* Sr3Au2Zn2P4 (P-3m1): r2SCAN+rVV10 width of the photon-energy interval showing hyperbolic behaviour 0.00 eV, chroma in the L*a*b* color space 3, CIE L* 69, a* value -1, colour coordinate b* -2, solar absorptance of a flat surface 66 %
* CaMgIn6 (Fm-3m): r2SCAN meta-GGA width of the photon-energy interval showing hyperbolic behaviour 0.00 eV, chroma in the L*a*b* color space 2, CIE L* 95, a* value 1, colour coordinate b* 2, minimum plasma frequency over polarization directions 7.62 eV
* CaIrN (#131): r2SCAN+rVV10 width of the photon-energy interval showing hyperbolic behaviour 0.21 eV, chroma in the L*a*b* color space 22, CIE L* 72, a* value 18, colour coordinate b* -12, minimum plasma frequency over polarization directions 2.49 eV
* Au2BiP2 (#63): r2SCAN meta-GGA width of the photon-energy interval showing hyperbolic behaviour 0.00 eV, chroma in the L*a*b* color space 6, CIE L* 78, a* value -2, colour coordinate b* 6, minimum plasma frequency over polarization directions 4.57 eV
* Mg4HfAl3B4 (P-6m2): r2SCAN meta-GGA width of the photon-energy interval showing hyperbolic behaviour 0.00 eV, chroma in the L*a*b* color space 5, CIE L* 93, a* value -2, colour coordinate b* 4, minimum plasma frequency over polarization directions 3.76 eV
* Ca2MgCd2 (P4/mbm): r2SCAN meta-GGA width of the photon-energy interval showing hyperbolic behaviour 0.00 eV, chroma in the L*a*b* color space 9, CIE L* 88, a* value 7, colour coordinate b* 6, minimum plasma frequency over polarization directions 5.15 eV
* NaBa2Bi3 (I4mm): r2SCAN+rVV10 width of the photon-energy interval showing hyperbolic behaviour 1.51 eV, chroma in the L*a*b* color space 8, CIE L* 62, a* value 5, colour coordinate b* -6, minimum plasma frequency over polarization directions 0.32 eV
* Cs2Hg3PbBi4 (P-4m2): r2SCAN meta-GGA width of the photon-energy interval showing hyperbolic behaviour 0.00 eV, chroma in the L*a*b* color space 5, CIE L* 72, a* value 2, colour coordinate b* -5, minimum plasma frequency over polarization directions 2.33 eV
* β-lithium aluminide (#227): r2SCAN meta-GGA width of the photon-energy interval showing hyperbolic behaviour 0.00 eV, chroma in the L*a*b* color space 5, CIE L* 84, a* value 2, colour coordinate b* -4, minimum plasma frequency over polarization directions 2.61 eV
* LiAcSb2Se (P4/nmm): r2SCAN+rVV10 width of the photon-energy interval showing hyperbolic behaviour 1.63 eV, chroma in the L*a*b* color space 16, CIE L* 80, a* value -6, colour coordinate b* 15, minimum plasma frequency over polarization directions 1.20 eV
* SnSb2Te (#160): r2SCAN+rVV10 width of the photon-energy interval showing hyperbolic behaviour 0.00 eV, chroma in the L*a*b* color space 3, CIE L* 84, a* value 0.00, colour coordinate b* -3, solar absorptance of a flat surface 37 %
* TiGaAl (#141): r2SCAN meta-GGA width of the photon-energy interval showing hyperbolic behaviour 0.00 eV, chroma in the L*a*b* color space 3, CIE L* 77, a* value 1, colour coordinate b* 3, minimum plasma frequency over polarization directions 3.09 eV